First-principles data

formula	space group	case	method	remark	result
InAlP2	P-4m2	In on Al's site, in the growth that favours it most	r2SCAN with HSE06 band edges	-	formation energy with Fermi level at valence band top (charge 0) -0.02 eV
AgCoO2	#194	Ag monovacancy (V_Ag), Wyckoff site 2a, (x, y, z) = (0, 0, 0), atomic chemical potentials minimizing the defect formation energy	r2SCAN with HSE06 band edges	further charges may be stable	formation energy with Fermi level at valence band top (charge -1) 2.28 eV
Cd4SeS3	#31	Se monovacancy (V_Se), at the allowed chemical potentials that minimize its formation energy	r2SCAN+rVV10 with HSE06 band edges	further charges may be stable	formation energy with Fermi level at valence band top (charge +2) -0.78 eV; formation energy with Fermi level at valence band top (charge +1) 0.79 eV; formation energy with Fermi level at valence band top (charge 0) 1.43 eV
SrCa3Ge2	Pmc21	Sr vacancy, in the growth that favours it most	r2SCAN with HSE06 band edges	further charges may be stable	formation energy with Fermi level at valence band top (charge +2) 2.42 eV; formation energy with Fermi level at valence band top (charge +1) 2.13 eV; formation energy with Fermi level at valence band top (charge -2) 2.29 eV
Cu2CdGeTe3S	Cm	S vacancy, in the growth that favours it most	r2SCAN+rVV10 with HSE06 band edges	further charges may be stable	formation energy with Fermi level at valence band top (charge 0) 1.56 eV
In2TeSe2	#109	N substituting for Se (N_Se), at the allowed chemical potentials that minimize its formation energy	r2SCAN+rVV10 with HSE06 band edges	-	formation energy with Fermi level at valence band top (charge 0) 3.10 eV; formation energy with Fermi level at valence band top (charge -1) 3.95 eV
Mg2OSe	#59	Mg monovacancy (V_Mg), Wyckoff site 2a, (x, y, z) = (0.25, 0.25, 0.17), atomic chemical potentials minimizing the defect formation energy	r2SCAN with HSE06 band edges	further charges may be stable	formation energy with Fermi level at valence band top (charge -1) 2.71 eV; formation energy with Fermi level at valence band top (charge -2) 3.51 eV
Sc11Nb3O24	#1	N substituting for O (N_O), Wyckoff site 1a, (x, y, z) = (0.44, 0.84, 0.76), atomic chemical potentials minimizing the defect formation energy	r2SCAN with HSE06 band edges	-	formation energy with Fermi level at valence band top (charge 0) 2.97 eV; formation energy with Fermi level at valence band top (charge -1) 4.26 eV
LaTa3O9	Pnma	N on O's site, site 8d at 0.03 0.03 0.16, in the growth that favours it most	r2SCAN with HSE06 band edges	-	formation energy with Fermi level at valence band top (charge +3) -2.82 eV; formation energy with Fermi level at valence band top (charge +2) -1.89 eV; formation energy with Fermi level at valence band top (charge 0) 2.37 eV; formation energy with Fermi level at valence band top (charge -1) 3.77 eV
CuAu-ordered InAlAs2	#115	C substituting for As (C_As), at the allowed chemical potentials that minimize its formation energy	r2SCAN+rVV10 with HSE06 band edges	-	formation energy with Fermi level at valence band top (charge 0) 2.45 eV; formation energy with Fermi level at valence band top (charge -1) 2.49 eV
MgHgO2	#166	La substituting for Hg (La_Hg), host decomposition products as atomic reservoirs	r2SCAN with HSE06 band edges	further charges may be stable	formation energy with Fermi level at valence band top (charge +2) 2.35 eV; formation energy with Fermi level at valence band top (charge +1) 2.58 eV
Zn2GeSiN4	#82	Al substituting for Si (Al_Si), host decomposition products as atomic reservoirs	r2SCAN with HSE06 band edges	-	formation energy with Fermi level at valence band top (charge +1) 2.44 eV; formation energy with Fermi level at valence band top (charge 0) 2.44 eV; formation energy with Fermi level at valence band top (charge -1) 3.06 eV
Ca6HfO8	#225	Li substituting for Ca (Li_Ca), at the allowed chemical potentials that minimize its formation energy	r2SCAN with HSE06 band edges	further charges may be stable	formation energy with Fermi level at valence band top (charge +1) 1.99 eV; formation energy with Fermi level at valence band top (charge 0) 1.75 eV; formation energy with Fermi level at valence band top (charge -1) 2.90 eV
AgHg2AlS4	#121	La substituting for Hg (La_Hg), at the allowed chemical potentials that minimize its formation energy	r2SCAN with HSE06 band edges	-	formation energy with Fermi level at valence band top (charge +1) -0.02 eV; formation energy with Fermi level at valence band top (charge 0) 1.53 eV
orthorhombic LaGaO3	-	N substituting for O (N_O), 8d site (0.23, 0.54, 0.73), growth conditions most favorable to the defect	r2SCAN with HSE06 band edges	-	formation energy with Fermi level at valence band top (charge +3) -1.58 eV; formation energy with Fermi level at valence band top (charge +2) -0.07 eV; formation energy with Fermi level at valence band top (charge 0) 2.73 eV; formation energy with Fermi level at valence band top (charge -1) 4.79 eV
1T-ZrS2	P-3m1	Ni on Zr's site, in the growth that favours it most	r2SCAN+rVV10 with HSE06 band edges	further charges may be stable	formation energy with Fermi level at valence band top (charge 0) 1.92 eV; formation energy with Fermi level at valence band top (charge -1) 2.70 eV; formation energy with Fermi level at valence band top (charge -2) 3.59 eV
triclinic CaSi2O5	-	interstitial Ca (Ca_i), at the allowed chemical potentials that minimize its formation energy	r2SCAN with HSE06 band edges	further charges may be stable	formation energy with Fermi level at valence band top (charge +2) -1.39 eV; formation energy with Fermi level at valence band top (charge +1) 3.42 eV; formation energy with Fermi level at valence band top (charge 0) 8.57 eV
2H-MoSeS	P63mc	Mn on Mo's site, in the growth that favours it most	r2SCAN+rVV10 with HSE06 band edges	-	formation energy with Fermi level at valence band top (charge +1) 1.54 eV; formation energy with Fermi level at valence band top (charge 0) 1.60 eV; formation energy with Fermi level at valence band top (charge -1) 2.47 eV; formation energy with Fermi level at valence band top (charge -2) 3.76 eV
delafossite LaCuO2	R-3m	O vacancy, in the growth that favours it most	r2SCAN with HSE06 band edges	further charges may be stable	formation energy with Fermi level at valence band top (charge +2) 0.26 eV; formation energy with Fermi level at valence band top (charge +1) 1.79 eV; formation energy with Fermi level at valence band top (charge 0) 3.70 eV
Si2(CN2)N2	#41	P substituting for Si (P_Si), host decomposition products as atomic reservoirs	r2SCAN with HSE06 band edges	-	formation energy with Fermi level at valence band top (charge +1) -1.95 eV; formation energy with Fermi level at valence band top (charge 0) 2.43 eV; formation energy with Fermi level at valence band top (charge -1) 5.53 eV
ScAl3N4	Cm	Zr on Sc's site, in the growth that favours it most	r2SCAN with HSE06 band edges	further charges may be stable	formation energy with Fermi level at valence band top (charge +1) -2.34 eV; formation energy with Fermi level at valence band top (charge 0) 1.72 eV; formation energy with Fermi level at valence band top (charge -1) 7.15 eV; formation energy with Fermi level at valence band top (charge -2) 12.47 eV
YAuS2	#166	S monovacancy (V_S), at the allowed chemical potentials that minimize its formation energy	r2SCAN+rVV10 with HSE06 band edges	-	formation energy with Fermi level at valence band top (charge +2) 1.31 eV; formation energy with Fermi level at valence band top (charge 0) 2.31 eV
ScSb3Te6	R-3m	interstitial Sb, in the growth that favours it most	r2SCAN+rVV10 with HSE06 band edges	further charges may be stable	formation energy with Fermi level at valence band top (charge +1) 1.51 eV
Cs3LiTi7O16	P1	O vacancy, site 1a at 0.15 0.44 0.23, in the growth that favours it most	r2SCAN with HSE06 band edges	further charges may be stable	formation energy with Fermi level at valence band top (charge +2) -6.44 eV; formation energy with Fermi level at valence band top (charge +1) -2.90 eV